Computed values

- V4SiTe8 (F-43m): HSE06 hybrid DFT calculated spin-resolved band gap (one channel) 0.57 eV
- cubic Ba4SrFe3O12 (Im-3m): HSE06 hybrid DFT calculated spin-resolved band gap (one channel) 2.69 eV
- trigonal Cs3NaMn2Cl9 (P-3m1): HSE06 hybrid DFT calculated spin-resolved band gap (one channel) 5.28 eV
- hexagonal K5V3Br12 (P-62m): HSE06 hybrid DFT calculated spin-resolved band gap (one channel) 5.28 eV
- tetragonal SrMnNiP2 (I-4m2): HSE06 hybrid DFT calculated spin-resolved band gap (one channel) 1.10 eV
- FePa4O10 (I4/m): HSE06 hybrid DFT calculated spin-resolved band gap (one channel) 3.72 eV
- Ag2MnGaSe4 (I-4): HSE06 hybrid DFT calculated spin-resolved band gap (one channel) 2.65 eV
- trigonal NiFeIrO6 (P-31c): HSE06 hybrid DFT calculated spin-resolved band gap (one channel) 0.92 eV
- cubic Co4MnSe8 (F-43m): HSE06 hybrid DFT calculated spin-resolved band gap (one channel) 2.07 eV
- Sr4Ru3O10 (Cmce): HSE06 hybrid DFT calculated spin-resolved band gap (one channel) 2.06 eV
- rhombohedral Ag6MnCl12 (R-3): HSE06 hybrid DFT calculated spin-resolved band gap (one channel) 4.54 eV
- tetragonal LiMgCdF6 (P4_2nm): HSE06 hybrid DFT calculated spin-resolved band gap (one channel) 7.95 eV
- trigonal Rb3NaNi2Cl9 (P-3m1): HSE06 hybrid DFT calculated spin-resolved band gap (one channel) 3.29 eV
- cubic KLi4Ag3Cl12 (Im-3): HSE06 hybrid DFT calculated spin-resolved band gap (one channel) 2.27 eV
- orthorhombic CaTa2F11 (Ibam): HSE06 hybrid DFT calculated spin-resolved band gap (one channel) 8.03 eV
- Rb2Pu2Br7 (Cmmm): HSE06 hybrid DFT calculated spin-resolved band gap (one channel) 4.96 eV